Calculated properties

- ferroelectric orthorhombic HfO2, complex of an oxygen self-interstitial and an oxygen self-interstitial (O(i)–O(i)): HSE06 hybrid DFT binding energy (positive if they attract) (O_i(0) + O_i(0) → O_i–O_i(0)) 0.17 eV, binding energy (positive if they attract) (O_i(-2) + O_i(0) → O_i–O_i(-2)) 0.33 eV
- quartz (O2Si) in P3221, trigonal, complex of silicon-site arsenic and a hydrogen interstitial (As(Si)–H(i)): HSE06 hybrid DFT binding energy (positive if they attract) (As_Si(-1) + H_i(+1) → As_Si–H_i(0)) 3.27 eV, binding energy (positive if they attract) (As_Si(-1) + H_i(-1) → As_Si–H_i(-2)) -0.42 eV
- monoclinic O2Zr, complex of zirconium-site scandium and zirconium-site scandium (ScZr–ScZr): r2SCAN meta-GGA binding energy (positive if they attract) (Sc_Zr(0) + Sc_Zr(0) → Sc_Zr–Sc_Zr(0)) 0.66 eV, binding energy (positive if they attract) (Sc_Zr(-1) + Sc_Zr(-1) → Sc_Zr–Sc_Zr(-2)) -0.15 eV
- beta-Ga2O3, complex of gallium-site indium and oxygen-site nitrogen (InGa–NO): PBE0 binding energy (positive if they attract) (In_Ga(0) + N_O(+1) → In_Ga–N_O(+1)) -0.11 eV, binding energy (positive if they attract) (In_Ga(0) + N_O(0) → In_Ga–N_O(0)) -0.12 eV, binding energy (positive if they attract) (In_Ga(0) + N_O(-1) → In_Ga–N_O(-1)) -0.04 eV
- HfZrO4 in Pc, Ga on Hf's site next to Mg on Hf's site, an ordered alloy: r2SCAN meta-GGA (remark: the host may rearrange around Ga_Hf–Mg_Hf(0); the host may rearrange around Mg_Hf(0)) binding energy (positive if they attract) (Ga_Hf(0) + Mg_Hf(0) → Ga_Hf–Mg_Hf(0)) 1.00 eV